Computed values

| crystal | space group | method | result | experimental value |
|---|---|---|---|---|
| Rb$_{2}$TlTcI$_{8}$ | #10 | r2SCAN+rVV10 | formation energy relative to the convex hull 107 meV/atom; cohesive energy per atom 2.57 eV atom⁻¹; crystal density 4.87 g/cc; ΔH$_{f}$ (incl. SOC) -0.701 eV atom⁻¹ | - |
| Gd10C4Cl17 | P-1 | r2SCAN+rVV10 | formation energy relative to the convex hull 0.0 meV/atom; cohesive energy per atom 5.28 eV atom⁻¹; crystal density 4.73 g/cc | - |
| Na$_{2}$S$_{2}$O$_{8}$ | #2 | r2SCAN | formation energy relative to the convex hull 74 meV/atom; cohesive energy per atom 4.10 eV atom⁻¹; crystal density 2.58 g/cc | density = 2.4 g/cm³ (298 K) |
| C$_{10}$H$_{15}$N$_{9}$Zn | #2 | r2SCAN+rVV10 | formation energy relative to the convex hull 258 meV/atom; cohesive energy per atom 4.47 eV atom⁻¹; crystal density 1.67 g/cc | - |
| K$_{2}$Sr$_{3}$I$_{8}$ | #12 | r2SCAN+rVV10 | formation energy relative to the convex hull 41 meV/atom; cohesive energy per atom 3.32 eV atom⁻¹; crystal density 3.57 g/cc; ΔH$_{f}$ (incl. SOC) -1.822 eV atom⁻¹ | - |
| C$_{4}$H$_{12}$Cu$_{3}$N$_{20}$ | #2 | r2SCAN+rVV10 | formation energy relative to the convex hull 400 meV/atom; cohesive energy per atom 4.07 eV atom⁻¹; crystal density 2.19 g/cc | - |
| NiPd(NH3)4(C2O4)2·4H2O | I222 | r2SCAN+U+rVV10 | formation energy relative to the convex hull 50 meV/atom; crystal density 2.13 g/cc | - |
| AuU(PO4)2 | C2/m | r2SCAN+U | formation energy relative to the convex hull 39 meV/atom; crystal density 4.84 g/cc | - |
| Tl2NpO2Cl4 | C2/m | r2SCAN+rVV10 | formation energy relative to the convex hull 3 meV/atom; cohesive energy per atom 4.22 eV atom⁻¹; crystal density 6.19 g/cc; ΔH$_{f}$ (incl. SOC) -1.902 eV atom⁻¹ | - |
| C$_{9}$H$_{10}$ClF$_{2}$NPd | #2 | r2SCAN+rVV10 | formation energy relative to the convex hull 256 meV/atom; cohesive energy per atom 4.64 eV atom⁻¹; crystal density 2.18 g/cc | - |
| C$_{20}$H$_{20}$Cl$_{2}$CoN$_{4}$O$_{10}$ | #2 | r2SCAN+rVV10 | formation energy relative to the convex hull 506 meV/atom; cohesive energy per atom 4.66 eV atom⁻¹; crystal density 1.79 g/cc | - |
| MnZrS$_{3}$ | #11 | r2SCAN | formation energy relative to the convex hull 63 meV/atom; cohesive energy per atom 5.02 eV atom⁻¹; crystal density 4.28 g/cc | - |
| K2BaSiTe4 | I-42m | r2SCAN+rVV10 | formation energy relative to the convex hull 23 meV/atom; cohesive energy per atom 3.46 eV atom⁻¹; crystal density 4.37 g/cc; ΔH$_{f}$ (incl. SOC) -1.094 eV atom⁻¹ | - |
| Ba$_{3}$SrRe$_{2}$O$_{9}$ | #176 | r2SCAN | formation energy relative to the convex hull 15 meV/atom; cohesive energy per atom 5.81 eV atom⁻¹; crystal density 7.26 g/cc; ΔH$_{f}$ (incl. SOC) -2.562 eV atom⁻¹ | - |
| FrY$_{2}$CuS$_{4}$ | #63 | r2SCAN | formation energy relative to the convex hull 0.0 meV/atom; crystal density 4.97 g/cc; ΔH$_{f}$ (incl. SOC) -1.867 eV atom⁻¹ | - |
| Pb(NH$_{3}$)$_{2}$Br$_{2}$ | #12 | r2SCAN+rVV10 | formation energy relative to the convex hull 0.0 meV/atom; cohesive energy per atom 3.27 eV atom⁻¹; crystal density 3.65 g/cc; ΔH$_{f}$ (incl. SOC) -0.546 eV atom⁻¹ | - |
| VN | #109 | r2SCAN | formation energy relative to the convex hull 26 meV/atom; cohesive energy per atom 6.06 eV atom⁻¹; crystal density 6.36 g/cc | VN (phase not stated): density = 6.13 g/cm³ (cubic); VN (rock-salt, Fm-3m): cohesive energy = 6.25 eV per atom |
| BiMnCl$_{6}$ | #5 | r2SCAN+U+rVV10 | formation energy relative to the convex hull 31 meV/atom; crystal density 3.67 g/cc; ΔH$_{f}$ (incl. SOC) -1.114 eV atom⁻¹ | - |
| C$_{11}$H$_{19}$ClNNbOSi | #2 | r2SCAN+rVV10 | formation energy relative to the convex hull 133 meV/atom; cohesive energy per atom 4.60 eV atom⁻¹; crystal density 1.61 g/cc | - |
| C$_{12}$H$_{17}$NO$_{4}$ | #15 | r2SCAN+rVV10 | formation energy relative to the convex hull 145 meV/atom; cohesive energy per atom 4.70 eV atom⁻¹; crystal density 1.36 g/cc | - |
| BiIn$_{3}$Te$_{6}$ | #11 | r2SCAN+rVV10 | formation energy relative to the convex hull 69 meV/atom; cohesive energy per atom 2.86 eV atom⁻¹; crystal density 6.66 g/cc; ΔH$_{f}$ (incl. SOC) -0.296 eV atom⁻¹ | - |
| AmVSi2O7 | C2 | r2SCAN+U | formation energy relative to the convex hull 45 meV/atom; crystal density 5.83 g/cc; ΔH$_{f}$ (incl. SOC) -3.046 eV atom⁻¹ | - |
| RbBaRhF$_{6}$ | #216 | r2SCAN | formation energy relative to the convex hull 0.0 meV/atom; cohesive energy per atom 4.44 eV atom⁻¹; crystal density 5.20 g/cc | - |
| AgMgHg$_{2}$F$_{8}$ | #2 | r2SCAN | formation energy relative to the convex hull 57 meV/atom; cohesive energy per atom 3.09 eV atom⁻¹; crystal density 6.93 g/cc; ΔH$_{f}$ (incl. SOC) -2.034 eV atom⁻¹ | - |